| Compound | Space group | Theory | E_f [eV/atom] |
|---|---|---|---|
| CeIr3B (cerium iridium boride) | Pm-3m | SevenNet-l3i5 (machine-learned potential) | -0.59 |